Simulation summary

With r²SCAN+U+rVV10, we obtain for CsMn2Br6 (space group C2/m) a net magnetization of 1.00 Bohr magnetons per atom.